When Cu3Ta7O19 (P63/m, #176) is calculated with r2SCAN, the mass density is 8.61 g/cm3, the energy above the lowest-energy combination of other phases is 17 meV per atom and the cohesive energy E_c is 6.82 eV atom⁻¹.